{"formula": "AlGa2N2P", "sg": "#119", "xc": "r2SCAN meta-GGA", "theoretical Eg [eV]": 0.48}